1. In4AlP5 in I-4m2, no. 119: GFN1-xTB (tight binding) volume of the conventional unit cell 507.6 Å³, number of formula units Z 2
2. SrS in Pm-3m: HSE06 cell volume 48.42 Å³, number of atoms in the cell 2
3. niobium monophosphide in P-6m2, no. 187: optB88-vdW cell volume (Z = 1) 32.60 Å³
4. SrZrO3 in R-3c: LDA volume of the unit cell (hexagonal axes) 403.6 Å³, number of formula units Z 6
5. CdPbSSe in R3m: PET-OMAD-S (machine-learned potential) unit-cell volume (hexagonal axes, 12 atoms) 286.1 Å³
6. RbTi2CP in P4mm, no. 99: r2SCAN unit cell volume (5 atoms) 116.3 Å³
7. PbFCl-type barium hydride chloride: PBEsol volume of the unit cell 134.1 Å³, number of formula units Z 2
8. PtAuSnGe7 in P1, no. 1: PBEsol volume of the conventional unit cell 188.3 Å³, number of atoms in the cell 10, volume per atom 18.83 Å³
9. CaF2-type cobalt disilicide: SCAN unit cell volume 148.9 Å³, number of atoms in the cell 12, volume per atom 12.40 Å³
10. Sc6As4SeS in C2, no. 5: r2SCAN cell volume V 482.5 Å³, number of formula units Z 2, volume per atom 20.11 Å³
11. ZrSiC2 in P6_3mc, no. 186: PET-OMAD-S (machine-learned potential) unit cell volume 211.6 Å³, number of formula units Z 4, volume per atom 13.23 Å³
12. InGaAlP3 in Cm, no. 8: SevenNet-0 (machine-learned potential) conventional cell volume (Z = 2) 270.0 Å³
13. ScPtBi in F-43m, no. 216: r2SCAN unit cell volume 273.0 Å³, number of formula units Z 4, volume per atom 22.75 Å³
14. HfSn2S4Se2 in Cm, no. 8: rev-vdW-DF2 cell volume 436.1 Å³, number of atoms in the cell 18, volume per atom 24.23 Å³
15. Ta2WMoC4 in Amm2: PBEsol volume of the conventional unit cell (16 atoms) 172.0 Å³, volume per atom 10.75 Å³
16. CaF2 in Pnma: PBE unit cell volume 156.8 Å³, number of formula units Z 4
17. MgCd2Zn2Se5 in R3m, no. 160: PBEsol cell volume V (hexagonal axes) 760.3 Å³, number of atoms in the cell 30, volume per atom 25.34 Å³
18. Zr2CuSb3 in P-4m2, no. 115: r2SCAN unit cell volume 133.1 Å³, number of formula units Z 1
19. Au5CuSn6 in R-3, no. 148: PBEsol volume of the conventional unit cell (hexagonal axes, 36 atoms) 787.6 Å³
20. Si3C in P-4m2: PET-OMAD-S (machine-learned potential) cell volume V 58.38 Å³, number of atoms in the cell 4
21. KPrSnTe3 in P3m1, no. 156: r²SCAN+rVV10 unit cell volume (Z = 1) 215.9 Å³
22. Ga3BNP3 in Cm, no. 8: vdW-DF2 volume of the unit cell 270.3 Å³, number of formula units Z 2, volume per atom 16.89 Å³
23. SmCo2Ge2 in I4/mmm, no. 139: MACE-MPA-0 (machine-learned potential) unit cell volume (Z = 2) 163.3 Å³
24. Bi4O4TeS in Cmmm, no. 65: MACE-MPA-0 (machine-learned potential) volume of the conventional unit cell (20 atoms) 384.5 Å³
25. Si3Ge3N8 in P-6, no. 174: PET-OMat-S (machine-learned potential) cell volume 162.5 Å³, number of formula units Z 1
26. tripod kagome Nd3Mg2Sb3O14: r2SCAN volume of the unit cell (hexagonal axes) 841.5 Å³, number of formula units Z 3, volume per atom 12.75 Å³
27. MgZn4Se2Te3 in R3m, no. 160: OFR2 conventional cell volume (hexagonal axes) 795.9 Å³, number of atoms in the cell 30
28. K2ZnTe2 in Ibam, no. 72: r2SCAN volume of the conventional unit cell 714.0 Å³, number of formula units Z 4, volume per atom 35.70 Å³
29. MgPt3Ag2 in P-3m1: PBEsol unit cell volume 93.85 Å³, number of atoms in the cell 6
30. Co6Sn2N in Fm-3m, no. 225: r2SCAN cell volume 421.2 Å³, number of atoms in the cell 36
31. Ce3In in Pm-3m, no. 221: PBE unit-cell volume (4 atoms) 113.4 Å³, volume per atom 28.35 Å³
32. BaSnAs2 in I4/mcm, no. 140: r²SCAN+rVV10 volume of the unit cell (Z = 4) 449.8 Å³